Computed values

- NbIrCo (P63/mmc): TM cell volume 82.27 Å³, number of formula units Z 2
- Ni3Ag3In2 (Pm): DFT (PBE) unit cell volume (8 atoms) 127.9 Å³
- EuInBr3 (Cmcm): r2SCAN+rVV10 unit cell volume 675.4 Å³, number of formula units Z 4
- Lu5Si3 (P63/mcm): optB86b-vdW cell volume V 352.5 Å³, number of formula units Z 2, volume per atom 22.03 Å³
- alpha-MoSi2 (I4/mmm): vdW-DF3-opt2 unit cell volume 81.06 Å³, number of atoms in the cell 6
- MgCd2S3 (P3m1): DFT (PBEsol) unit cell volume 144.2 Å³, number of atoms in the cell 6
- In2PAs (P-4m2): SevenNet-0 (machine-learned potential) unit cell volume 111.0 Å³, number of formula units Z 1
- BaSi2 (P6/mmm): SevenNet-0 (machine-learned potential) unit cell volume 76.97 Å³, number of formula units Z 1
- Li2ScSbS4 (C2/m): r2SCAN meta-GGA cell volume 305.9 Å³, number of atoms in the cell 16
- Cs2MoBr2F4 (I4/mmm): r2SCAN+U+rVV10 volume of the conventional unit cell 444.4 Å³, number of formula units Z 2
- Pt7Al (Fm-3m): r2SCAN meta-GGA conventional cell volume (32 atoms) 481.6 Å³
- LiAgGeO2 (I-4): r2SCAN meta-GGA unit cell volume (40 atoms) 602.4 Å³, volume per atom 15.06 Å³
- PtS2Cl2 (C2/m): rev-vdW-DF2 unit-cell volume 208.1 Å³, number of atoms in the cell 10, volume per atom 20.81 Å³
- SnGe3Se3Te (Amm2): HSE06 hybrid DFT volume of the conventional unit cell 400.8 Å³, number of formula units Z 2
- Mg3TeO6 (Pna21): r2SCAN meta-GGA conventional cell volume 442.4 Å³, number of formula units Z 4, volume per atom 11.06 Å³
- Cu3Au-type MnPt3: PET-OMat-S (machine-learned potential) unit cell volume (Z = 1) 60.36 Å³
- ordered Ga0.5Al0.5P (R3m): DFT (PBE) unit cell volume (hexagonal axes, 12 atoms) 250.4 Å³
- NbAs (I41md): MS2 unit cell volume (Z = 4) 139.0 Å³
- InAl3S6 (Cm): DFT (PBEsol) unit cell volume 397.8 Å³, number of formula units Z 2
- BeZnSe2 (R3m): DFT (PBEsol) unit cell volume (hexagonal axes) 235.7 Å³, number of formula units Z 3
- wurtzite HgSe (P63mc): r2SCAN meta-GGA unit-cell volume (Z = 2) 118.3 Å³, volume per atom 29.59 Å³
- AgBi2O2Cl3 (P4/nmm): r2SCAN+rVV10 conventional cell volume 308.2 Å³, number of formula units Z 2, volume per atom 19.26 Å³
- AlB2-type ZrB2 (P6/mmm): LAK volume of the unit cell 31.38 Å³, number of formula units Z 1, volume per atom 10.46 Å³
- NiPdGe2 (Pmn21): DFT (PBE) unit cell volume (Z = 2) 121.7 Å³
- AcAl2 (P6/mmm): r2SCAN meta-GGA conventional cell volume (3 atoms) 84.30 Å³, volume per atom 28.10 Å³
- RbLu(O2)2 (I-42d): r2SCAN meta-GGA unit cell volume 374.4 Å³, number of formula units Z 4
- Ni2VSi (Pmc21): r2SCAN meta-GGA unit-cell volume (8 atoms) 93.31 Å³, volume per atom 11.66 Å³
- Nb4Si3GeSe4 (I-42m): optB88-vdW unit cell volume 463.9 Å³, number of formula units Z 2
- stannite Cu2CoSnS4: DFT-LDA unit-cell volume (Z = 2) 286.7 Å³, volume per atom 17.92 Å³
- 2H-Si0.5Ge0.5: DFT (PBEsol) unit cell volume 84.91 Å³, number of atoms in the cell 4
- MgAgZn2 (I-4m2): r2SCAN+D3(BJ) unit cell volume 125.1 Å³, number of atoms in the cell 8
- Te8O (C2): DFT (PBE) unit cell volume 572.2 Å³, number of atoms in the cell 18